First-principles data

SiGeTe2I2 (space group P-1) | LDA (remark: doubtful: it includes the strain energy of another functional's geometry) | SiTeI–GeTeI mixing energy (C2/m endmembers as reference) 1.365 meV/atom